| crystal | symmetry | system | functional | remark | result |
|---|---|---|---|---|---|
| K2Li2Ba4Ag4Po3Te9 | Pmm2 | wavelength: 633, thickness: 10 | PBEsol, for the best-conducting or the mean polarisation | - | lowest plasmon energy for the most conductive or the average polarisation 1.87 eV |
| F₆Rb₃W | #128 | - | r2SCAN+U | - | NN W–F separation 2.08 Å; NN Rb–F separation 2.66 Å |
| Rb₂S₄Zn₃ | #72 | n-type carriers | HSE06 with spin–orbit coupling | - | Seebeck coefficient (1e+18 cm⁻³ doping, 600 K) -413 uV/K; Seebeck coefficient (1e+19 cm⁻³ doping, 600 K) -222 uV/K; Seebeck coefficient (1e+20 cm⁻³ doping, 600 K) -76 uV/K |
| Zn2I5Cl | C2/c | - | r2SCANh | - | total (electronic + ionic) dielectric constant 7 |
| OsRu₃ | #194 | (0001) face | r2SCAN | - | work function 5.1 eV |
| AgF₆V | #12 | - | r2SCAN with spin–orbit coupling | The undoped crystal's own electrons and holes change the coefficient by 10 μV/K or more up to 10¹⁹ per cm³ at 900 K, and the second set's often at heavier doping and lower temperature too. Those values hang on the gap, and on giving electrons and holes the same relaxation time. r2SCAN usually makes a gap too narrow. HSE06 gives these bands a gap of 2.10 eV | conductivity-to-relaxation-time ratio (undoped, most conductive direction, 600 K) 0.0011 ×10¹⁸ per Ω m s; conductivity-to-relaxation-time ratio (undoped, most conductive direction, 900 K) 0.046 ×10¹⁸ per Ω m s; electrical conductivity divided by relaxation time (undoped, second-best conducting axis, 600 K) 0.00081 ×10¹⁸ per Ω m s; electrical conductivity divided by relaxation time (undoped, second-best conducting axis, 900 K) 0.034 ×10¹⁸ per Ω m s; undoped electrical conductivity over relaxation time along the third principal axis at 600 K 0.00018 ×10¹⁸ per Ω m s; undoped electrical conductivity over relaxation time along the third principal axis at 900 K 0.0099 ×10¹⁸ per Ω m s |
| Sc4Mg5Ag | P4/mmm | - | r2SCAN | metallic, and in good metals electrons carry most of the heat | bulk/shear modulus ratio 1.89; longitudinal sound velocity 5.48 km s⁻¹; shear-wave speed c_s 3.06 km s⁻¹; mean sound velocity v_m 3.40 km s⁻¹; Θ_D 360 K; minimum lattice thermal conductivity κ_min 0.82 W/m-K |
| AsGePZn | #24 | n-type carriers | HSE06 with spin–orbit coupling | - | Seebeck coefficient (1e+18 cm⁻³ doping, 300 K) -477 uV/K; Seebeck coefficient (1e+19 cm⁻³ doping, 300 K) -292 uV/K; Seebeck coefficient (1e+20 cm⁻³ doping, 300 K) -145 uV/K; Seebeck coefficient (1e+21 cm⁻³ doping, 300 K) -50 uV/K |
| C₇H₅AlCl₂O₂ | #2 | - | r2SCAN+rVV10 | - | mean atoms-in-molecules (AIM) charge on Al 2.53 e; mean atoms-in-molecules (AIM) charge on H 0.08 e; mean atoms-in-molecules (AIM) charge on C 0.22 e; mean atoms-in-molecules (AIM) charge on O -1.41 e; mean atoms-in-molecules (AIM) charge on Cl -0.82 e |
| HfP₂Sr | #166 | - | r2SCAN | - | theoretical energy gap 0.0 eV |
| P-6m2 ZrTe(10-10) on Pbcn Rh2S3(100) | - | - | r2SCAN+rVV10 | - | shortest nearest-neighbor distance across the interface 2.89 Å; interfacial dipole shift -0.56 eV |
| AuMgPd₂ | #12 | - | r2SCAN | - | V/N 16 Å^3/atom |
| Ag₂O₃ | #43 | - | Boltzmann equation in r2SCAN | - | relative coherence contribution to the lattice thermal conductivity at room temperature (BTE, r2SCAN) 1.60 %; κ_L anisotropy (max/min) at room temperature from the r²SCAN phonon BTE 2.58; κ_lat along the lowest-conductivity axis (T = 300 K, BTE, r²SCAN) 12.96 W/m-K; average phonon linewidth-to-frequency ratio at room temperature from the Boltzmann transport equation with r2SCAN 0.54 %; mean phonon thermal conductivity at room temperature calculated with the r2SCAN functional 23.5 W/m-K |
| Cl₂Cs₃F₅Mn₂ | #139 | - | r2SCAN+U | - | V/N 21 Å^3/atom |
| Al₂InN₃ | #36 | - | HSEsol, of the electrons alone, at long wavelengths | - | double refraction 0.042; index of refraction (n) 2.200 |
| ScF₃(100)/perovskite CaSnO₃(010) interface | - | - | r2SCAN+rVV10 with HSE06 band edges | - | barrier height for holes going from ScF₃ to CaSnO₃ -2.34 eV; barrier height for electrons going from CaSnO₃ to ScF₃ 2.24 eV |
| Ge₃Rh₂Y₃ | #63 | - | r2SCAN | - | intraband plasma frequency 2.89 eV; square root of the mean-square Fermi velocity 4.08 ×10⁵ m/s; bulk resistivity × electron mean free path 26.4 ×10⁻¹⁶ Ω m²; minimum plasma frequency 2.04 eV; ω_p,max 3.83 eV; product of resistivity and electron mean free path along the most favourable axis 17.5 ×10⁻¹⁶ Ω m² |
| P-4m2 AlInAs2(001) [zincblende (100)] on I-42d CdSnP2(100), fit 3 | - | - | HSE06 | not checked against measurements | barrier height for holes going from AlInAs₂ to CdSnP₂ 0.18 eV; barrier height for electrons going from CdSnP₂ to AlInAs₂ 0.39 eV |
| F₅O₂Y₃ | #62 | at 600 K | r2SCAN | - | phonon thermal conductivity along the a axis 2.2 W/m-K; lattice thermal conductivity κ_l in the b direction 1.4 W/m-K; lattice thermal conductivity along the c axis 1.7 W/m-K |
| C12H12CaN2O8 | P21/c | - | r2SCAN+rVV10 | - | C 2p electron count per atom (filled states) 2.7; mean energy of the filled carbon 2p states measured from the valence band edge -5.13 eV; O 2p electron count per atom (filled states) 4.8; mean energy of the filled oxygen 2p states measured from the valence band edge -2.99 eV; N 2p electron count per atom (filled states) 2.6; mean energy of the filled nitrogen 2p states measured from the valence band edge -7.00 eV |
| AgCsSe₄ | #19 | - | r2SCAN+rVV10 | - | E(VB) − E(VB−1) 0.00 eV |
| AlRu₃Sc₂ | #65 | (010) face, 13.1 Å film | HSE06 | - | work function 4.2 eV |
| BaScO3 | Pm-3m | - | r2SCAN | - | R(450 nm) 3 %; R(550 nm) 3 %; R(633 nm) 11 %; R(650 nm) 13 % |
| CrCuO₂ | #194 | - | DFT (r2SCAN) | - | r²SCAN bandgap before the G₀W₀ correction 2.05 eV |